Computed values

orthorhombic Sc₂TiCo₂ (Immm, No. 71) by DFT (r2SCAN) (remark: metallic, and in good metals electrons carry most of the heat) -> ratio of bulk modulus to shear modulus 2.90, longitudinal elastic wave velocity (v_l) 5.65 km/s, shear sound velocity 2.75 km/s, v_m 3.09 km/s, Debye temperature 362 K, minimum lattice thermal conductivity κ_min 0.96 W m⁻¹ K⁻¹
cubic ScPtCuZn (F4̄3m, No. 216) by DFT (r2SCAN) (remark: metallic, and in good metals electrons carry most of the heat) -> ratio of bulk modulus to shear modulus 4.48, longitudinal elastic wave velocity (v_l) 4.21 km/s, shear sound velocity 1.75 km/s, v_m 1.98 km/s, Debye temperature 237 K, minimum lattice thermal conductivity κ_min 0.70 W m⁻¹ K⁻¹
tetragonal LaIn₂Sn (P4/mmm, No. 123) by DFT (r2SCAN) (remark: metallic, and in good metals electrons carry most of the heat) -> ratio of bulk modulus to shear modulus 2.13, longitudinal elastic wave velocity (v_l) 3.52 km/s, shear sound velocity 1.89 km/s, v_m 2.11 km/s, Debye temperature 209 K, minimum lattice thermal conductivity κ_min 0.45 W m⁻¹ K⁻¹
monoclinic Cu(SeO₂)₂(AsF₆)₂ (C2, No. 5) by DFT (r2SCAN) -> ratio of bulk modulus to shear modulus 2.23, longitudinal elastic wave velocity (v_l) 2.83 km/s, shear sound velocity 1.50 km/s, v_m 1.67 km/s, Debye temperature 205 K, minimum lattice thermal conductivity κ_min 0.55 W m⁻¹ K⁻¹
triclinic K₄Ni₃O₆ (P1, No. 1) by r2SCAN+U -> ratio of bulk modulus to shear modulus 2.25, longitudinal elastic wave velocity (v_l) 4.43 km/s, shear sound velocity 2.34 km/s, v_m 2.62 km/s, Debye temperature 308 K, minimum lattice thermal conductivity κ_min 0.79 W m⁻¹ K⁻¹
cubic Fe₄RhPd (F4̄3m, No. 216) by DFT (r2SCAN) (remark: metallic, and in good metals electrons carry most of the heat) -> ratio of bulk modulus to shear modulus 2.34, longitudinal elastic wave velocity (v_l) 5.62 km/s, shear sound velocity 2.93 km/s, v_m 3.28 km/s, Debye temperature 417 K, minimum lattice thermal conductivity κ_min 1.2 W m⁻¹ K⁻¹
LaPTe (Pnma) by r2SCAN+rVV10 -> ratio of bulk modulus to shear modulus 1.68, longitudinal elastic wave velocity (v_l) 4.08 km/s, shear sound velocity 2.35 km/s, v_m 2.61 km/s, Debye temperature 255 K, minimum lattice thermal conductivity κ_min 0.53 W m⁻¹ K⁻¹
rhombohedral Sr₆PdCu (R3̄, No. 148) by DFT (r2SCAN) (remark: metallic, and in good metals electrons carry most of the heat) -> ratio of bulk modulus to shear modulus 1.70, longitudinal elastic wave velocity (v_l) 3.04 km/s, shear sound velocity 1.75 km/s, v_m 1.94 km/s, Debye temperature 163 K, minimum lattice thermal conductivity κ_min 0.29 W m⁻¹ K⁻¹
tetragonal La₂Ni₃AgGa₄ (P4̄m2, No. 115) by DFT (r2SCAN) (remark: metallic, and in good metals electrons carry most of the heat) -> ratio of bulk modulus to shear modulus 4.71, longitudinal elastic wave velocity (v_l) 4.12 km/s, shear sound velocity 1.68 km/s, v_m 1.90 km/s, Debye temperature 215 K, minimum lattice thermal conductivity κ_min 0.60 W m⁻¹ K⁻¹
trigonal Mg₃AgZn₈ (P3m1, No. 156) by DFT (r2SCAN) (remark: metallic, and in good metals electrons carry most of the heat) -> ratio of bulk modulus to shear modulus 1.82, longitudinal elastic wave velocity (v_l) 4.76 km/s, shear sound velocity 2.68 km/s, v_m 2.98 km/s, Debye temperature 354 K, minimum lattice thermal conductivity κ_min 0.90 W m⁻¹ K⁻¹
monoclinic CaV₂O₄ (P2₁/m, No. 11) by r2SCAN+U -> ratio of bulk modulus to shear modulus 1.99, longitudinal elastic wave velocity (v_l) 7.36 km/s, shear sound velocity 4.04 km/s, v_m 4.50 km/s, Debye temperature 586 K, minimum lattice thermal conductivity κ_min 1.6 W m⁻¹ K⁻¹
trigonal Au₄In₃Sb₃ (P3m1, No. 156) by DFT (r2SCAN) (remark: metallic, and in good metals electrons carry most of the heat) -> ratio of bulk modulus to shear modulus 6.55, longitudinal elastic wave velocity (v_l) 3.03 km/s, shear sound velocity 1.08 km/s, v_m 1.23 km/s, Debye temperature 126 K, minimum lattice thermal conductivity κ_min 0.34 W m⁻¹ K⁻¹
monoclinic ordered SiSe₀.₅S₁.₅ (Cm, No. 8) by r2SCAN+rVV10 -> ratio of bulk modulus to shear modulus 2.22, longitudinal elastic wave velocity (v_l) 3.20 km/s, shear sound velocity 1.70 km/s, v_m 1.89 km/s, Debye temperature 192 K, minimum lattice thermal conductivity κ_min 0.42 W m⁻¹ K⁻¹
tetragonal WCr₈ (I4/mmm, No. 139) by DFT (r2SCAN) (remark: metallic, and in good metals electrons carry most of the heat) -> ratio of bulk modulus to shear modulus 1.02, longitudinal elastic wave velocity (v_l) 5.85 km/s, shear sound velocity 3.82 km/s, v_m 4.19 km/s, Debye temperature 527 K, minimum lattice thermal conductivity κ_min 1.3 W m⁻¹ K⁻¹
triclinic Sr₂ZnNi₂(PO₄)₄ (P1, No. 1) by r2SCAN+U -> ratio of bulk modulus to shear modulus 2.03, longitudinal elastic wave velocity (v_l) 5.46 km/s, shear sound velocity 2.98 km/s, v_m 3.32 km/s, Debye temperature 431 K, minimum lattice thermal conductivity κ_min 1.2 W m⁻¹ K⁻¹
In3Ga2Bi2 (C2/m) by r2SCAN+rVV10 (remark: metallic, and in good metals electrons carry most of the heat) -> ratio of bulk modulus to shear modulus 6.07, longitudinal elastic wave velocity (v_l) 2.45 km/s, shear sound velocity 0.90 km/s, v_m 1.02 km/s, Debye temperature 101 K, minimum lattice thermal conductivity κ_min 0.26 W m⁻¹ K⁻¹
C12H4N2S2 (P-1) by r2SCAN+rVV10 -> ratio of bulk modulus to shear modulus 2.38, longitudinal elastic wave velocity (v_l) 3.46 km/s, shear sound velocity 1.80 km/s, v_m 2.01 km/s, Debye temperature 262 K, minimum lattice thermal conductivity κ_min 0.75 W m⁻¹ K⁻¹
monoclinic CsNbCl₆ (C2/c, No. 15) by r2SCAN+rVV10 -> ratio of bulk modulus to shear modulus 1.74, longitudinal elastic wave velocity (v_l) 2.84 km/s, shear sound velocity 1.62 km/s, v_m 1.80 km/s, Debye temperature 176 K, minimum lattice thermal conductivity κ_min 0.37 W m⁻¹ K⁻¹
tetragonal Ag₈Zn (I4/mmm, No. 139) by DFT (r2SCAN) (remark: metallic, and in good metals electrons carry most of the heat) -> ratio of bulk modulus to shear modulus 3.67, longitudinal elastic wave velocity (v_l) 3.76 km/s, shear sound velocity 1.68 km/s, v_m 1.90 km/s, Debye temperature 220 K, minimum lattice thermal conductivity κ_min 0.60 W m⁻¹ K⁻¹
MnP-type FeP (Pnma) by DFT (r2SCAN) (remark: metallic, and in good metals electrons carry most of the heat) -> ratio of bulk modulus to shear modulus 1.16, longitudinal elastic wave velocity (v_l) 7.57 km/s, shear sound velocity 4.79 km/s, v_m 5.27 km/s, Debye temperature 698 K, minimum lattice thermal conductivity κ_min 1.9 W m⁻¹ K⁻¹
triclinic C₂H₇O₂N₃ (P1̄, No. 2) by r2SCAN+rVV10 -> ratio of bulk modulus to shear modulus 2.22, longitudinal elastic wave velocity (v_l) 5.04 km/s, shear sound velocity 2.67 km/s, v_m 2.98 km/s, Debye temperature 453 K, minimum lattice thermal conductivity κ_min 1.5 W m⁻¹ K⁻¹
rhombohedral AgIn₂Bi (R3m, No. 160) by r2SCAN+rVV10 (remark: metallic, and in good metals electrons carry most of the heat) -> ratio of bulk modulus to shear modulus 4.22, longitudinal elastic wave velocity (v_l) 2.87 km/s, shear sound velocity 1.22 km/s, v_m 1.38 km/s, Debye temperature 137 K, minimum lattice thermal conductivity κ_min 0.33 W m⁻¹ K⁻¹
orthorhombic Y₆CoZn₅ (Immm, No. 71) by DFT (r2SCAN) (remark: metallic, and in good metals electrons carry most of the heat) -> ratio of bulk modulus to shear modulus 1.69, longitudinal elastic wave velocity (v_l) 4.52 km/s, shear sound velocity 2.60 km/s, v_m 2.88 km/s, Debye temperature 306 K, minimum lattice thermal conductivity κ_min 0.69 W m⁻¹ K⁻¹
orthorhombic ZrCl₄ (Pca2₁, No. 29) by r2SCAN+rVV10 -> ratio of bulk modulus to shear modulus 1.66, longitudinal elastic wave velocity (v_l) 2.90 km/s, shear sound velocity 1.68 km/s, v_m 1.86 km/s, Debye temperature 185 K, minimum lattice thermal conductivity κ_min 0.39 W m⁻¹ K⁻¹
hexagonal Sc₃Au₄Ge₂ (P6̄2m, No. 189) by DFT (r2SCAN) (remark: metallic, and in good metals electrons carry most of the heat) -> ratio of bulk modulus to shear modulus 3.50, longitudinal elastic wave velocity (v_l) 3.99 km/s, shear sound velocity 1.81 km/s, v_m 2.05 km/s, Debye temperature 230 K, minimum lattice thermal conductivity κ_min 0.60 W m⁻¹ K⁻¹
Ho2Ru3Ge5 (Ibam) by DFT (r2SCAN) (remark: metallic, and in good metals electrons carry most of the heat) -> ratio of bulk modulus to shear modulus 1.97, longitudinal elastic wave velocity (v_l) 5.16 km/s, shear sound velocity 2.84 km/s, v_m 3.16 km/s, Debye temperature 364 K, minimum lattice thermal conductivity κ_min 0.90 W m⁻¹ K⁻¹
rhombohedral Sc₃Rh₄Bi (R3̄m, No. 166) by DFT (r2SCAN) (remark: metallic, and in good metals electrons carry most of the heat) -> ratio of bulk modulus to shear modulus 7.28, longitudinal elastic wave velocity (v_l) 4.26 km/s, shear sound velocity 1.45 km/s, v_m 1.65 km/s, Debye temperature 191 K, minimum lattice thermal conductivity κ_min 0.60 W m⁻¹ K⁻¹
orthorhombic Y₃ScSb₂ (Immm, No. 71) by r2SCAN+rVV10 (remark: metallic, and in good metals electrons carry most of the heat) -> ratio of bulk modulus to shear modulus 1.67, longitudinal elastic wave velocity (v_l) 4.57 km/s, shear sound velocity 2.64 km/s, v_m 2.93 km/s, Debye temperature 291 K, minimum lattice thermal conductivity κ_min 0.61 W m⁻¹ K⁻¹
monoclinic NaSr₂IO₆ (P2₁/c, No. 14) by DFT (r2SCAN) -> ratio of bulk modulus to shear modulus 1.72, longitudinal elastic wave velocity (v_l) 5.27 km/s, shear sound velocity 3.02 km/s, v_m 3.35 km/s, Debye temperature 418 K, minimum lattice thermal conductivity κ_min 1.1 W m⁻¹ K⁻¹
hexagonal HoHg₃ (P6₃/mmc, No. 194) by DFT (r2SCAN) (remark: metallic, and in good metals electrons carry most of the heat) -> ratio of bulk modulus to shear modulus 3.87, longitudinal elastic wave velocity (v_l) 2.64 km/s, shear sound velocity 1.16 km/s, v_m 1.31 km/s, Debye temperature 137 K, minimum lattice thermal conductivity κ_min 0.34 W m⁻¹ K⁻¹
Ba2YAlTe5 (Cmc21) by r2SCAN+rVV10 -> ratio of bulk modulus to shear modulus 1.89, longitudinal elastic wave velocity (v_l) 3.22 km/s, shear sound velocity 1.80 km/s, v_m 2.00 km/s, Debye temperature 181 K, minimum lattice thermal conductivity κ_min 0.35 W m⁻¹ K⁻¹
Ba3ZnRuIrO9 (P-3m1) by DFT (r2SCAN) -> ratio of bulk modulus to shear modulus 2.41, longitudinal elastic wave velocity (v_l) 5.01 km/s, shear sound velocity 2.59 km/s, v_m 2.90 km/s, Debye temperature 360 K, minimum lattice thermal conductivity κ_min 0.99 W m⁻¹ K⁻¹